## ordered Sc0.125Al0.875N in Cm, #8, Mg_Sc defect
DD-RSH-CAM results
remark: further charges may be stable
(0/−) level relative to the valence band maximum: 1.52 eV
(0/−) level's depth below the conduction band minimum: 4.54 eV

## Cu3 Dy2 Ga1 in Cm, #8
r2SCAN meta-GGA results
density: 9.01 g/cc
decomposition energy (negative if stable): 21 meV/atom
N(EF): 0.58 per eV per atom

## α-cerium in Fm-3m, #225
r2SCAN meta-GGA results
resistivity temperature coefficient α at 300 K: 0.34 % per K
volume resistivity at 77 K: 3.3 μΩ-cm
lowest 8 nm nanowire resistivity among the three axes at 300 K: 28 μΩ-cm
300 K current-weighted mean free path of conduction electrons: 6.3 nm
transport relaxation time τtr (Drude model, 300 K): 14 fs
electronic thermal conductivity from the Wiedemann–Franz law at 300 K: 46 W/(m·K)

## lead telluride (PbTe) in P63/mmc, #194, +2.4% equibiaxial strain in (11-20)
rev-vdW-DF2 results
softest optical mode frequency at q = 0 (negative if unstable): -51.49 1/cm